At the r²SCAN level, orthorhombic V₂FeCo₂ (Cmc2₁) shows a Fermi-level DOS projected onto V 3d orbitals (per eV per V atom) of 0.64, a Fermi-level DOS projected onto Fe 3d orbitals (per eV per Fe atom) of 0.48 and a Fermi-level DOS projected onto Co 3d orbitals (per eV per Co atom) of 0.45.

At the r²SCAN level, ScMg5 (Cmmm) shows a Fermi-level DOS projected onto Sc 3d orbitals (per eV per Sc atom) of 1.77.

At the r²SCAN level, Y2PtIn8 (P4/mmm) shows a Fermi-level DOS projected onto Y 4d orbitals (per eV per Y atom) of 0.48, a Fermi-level DOS projected onto Pt 5d orbitals (per eV per Pt atom) of 0.20, a Fermi-level DOS projected onto In 5s orbitals (per eV per In atom) of 0.094 and a Fermi-level DOS projected onto In 5p orbitals (per eV per In atom) of 0.24.

According to r²SCAN, tetragonal BaCuGa₆ (P4/mmm) has a Fermi-level DOS projected onto Ba 5d orbitals (per eV per Ba atom) of 0.32, a Fermi-level DOS projected onto Cu 3d orbitals (per eV per Cu atom) of 0.062, a Fermi-level DOS projected onto Ga 4s orbitals (per eV per Ga atom) of 0.044 and a Fermi-level DOS projected onto Ga 4p orbitals (per eV per Ga atom) of 0.20.

At the r2SCAN+rVV10 level, monoclinic La₆P₃Se₂S (C2/m) shows a Fermi-level DOS projected onto La 5d orbitals (per eV per La atom) of 0.60, a Fermi-level DOS projected onto La 4f orbitals (per eV per La atom) of 0.097, a Fermi-level DOS projected onto P 3p orbitals (per eV per P atom) of 0.064, a Fermi-level DOS projected onto Se 4p orbitals (per eV per Se atom) of 0.064 and a Fermi-level DOS projected onto S 3p orbitals (per eV per S atom) of 0.058.

According to r²SCAN, tetragonal NiRh₄Pd (P4/mmm) has a Fermi-level DOS projected onto Ni 3d orbitals (per eV per Ni atom) of 1.07, a Fermi-level DOS projected onto Rh 4d orbitals (per eV per Rh atom) of 1.55 and a Fermi-level DOS projected onto Pd 4d orbitals (per eV per Pd atom) of 0.90.

At the r²SCAN level, cubic ordered V₃Ga₀.₅Al₀.₅ (Pm3̄) shows a Fermi-level DOS projected onto V 3d orbitals (per eV per V atom) of 1.03, a Fermi-level DOS projected onto Ga 4s orbitals (per eV per Ga atom) of 0.021, a Fermi-level DOS projected onto Ga 4p orbitals (per eV per Ga atom) of 0.27 and a Fermi-level DOS projected onto Al 3p orbitals (per eV per Al atom) of 0.26.

According to r²SCAN, orthorhombic Sr₄AgGa₃ (Pmm2) has a Fermi-level DOS projected onto Sr 4d orbitals (per eV per Sr atom) of 0.67, a Fermi-level DOS projected onto Ag 4d orbitals (per eV per Ag atom) of 0.064, a Fermi-level DOS projected onto Ga 4s orbitals (per eV per Ga atom) of 0.020 and a Fermi-level DOS projected onto Ga 4p orbitals (per eV per Ga atom) of 1.06.